Task: estimate the hybrid DFT (HSE06) result for RuY (Pm-3m, #221) (remark: without LO-TO splitting).
Answer: highest phonon wavenumber at q = 0 (without LO–TO splitting) 168 1/cm

Task: estimate the DFT (r2SCAN) result for Ti3La4O12 (R-3, #148) (remark: without LO-TO splitting).
Answer: highest phonon wavenumber at q = 0 (without LO–TO splitting) 756 1/cm

Task: estimate the DFT-PBEsol result for Ga3In2As4Sb (Cm, #8) (remark: without LO-TO splitting).
Answer: highest phonon wavenumber at q = 0 (without LO–TO splitting) 251 1/cm

Task: estimate the DFT (r2SCAN) result for Ba3V2O8 (R-3m) (remark: without LO-TO splitting).
Answer: highest phonon wavenumber at q = 0 (without LO–TO splitting) 872 1/cm

Task: estimate the r²SCAN+U result for Cr3K2Cl2F6 (P21/c, #14) (remark: without LO-TO splitting).
Answer: highest phonon wavenumber at q = 0 (without LO–TO splitting) 541 1/cm

Q: What does PET-OMat-S (machine-learned potential) give for Pt3Hf2Ca (P4/mmm, #123) (remark: without LO-TO splitting)?
A: The highest phonon wavenumber at q = 0 (without LO–TO splitting) is 189 1/cm.

Q: What does rev-vdW-DF2 give for GaCo2Ge (Fm-3m, #225) (remark: without LO-TO splitting)?
A: The highest phonon wavenumber at q = 0 (without LO–TO splitting) is 210 1/cm.

Task: estimate the hybrid DFT (HSE06) result for TaWSi2 (Amm2) (remark: without LO-TO splitting).
Answer: highest phonon wavenumber at q = 0 (without LO–TO splitting) 480 1/cm

Task: estimate the DFT (LDA) result for Tl2Al2SSe3 (P3m1, #156) (remark: without LO-TO splitting).
Answer: highest phonon wavenumber at q = 0 (without LO–TO splitting) 389 1/cm

Task: estimate the PET-OMAD-S (machine-learned potential) result for K2CaSe2 (P-3m1, #164) (remark: without LO-TO splitting).
Answer: highest phonon wavenumber at q = 0 (without LO–TO splitting) 190 1/cm

Task: estimate the DFT (r2SCAN) result for Sr6ScGa(BO3)6 (R-3) (remark: without LO-TO splitting).
Answer: highest phonon wavenumber at q = 0 (without LO–TO splitting) 1321 1/cm

Q: What does rev-vdW-DF2 give for 1T-tantalum diselenide (uniaxial [11-20] strain of +0.8%) (remark: without LO-TO splitting)?
A: The highest phonon wavenumber at q = 0 (without LO–TO splitting) is 258 1/cm.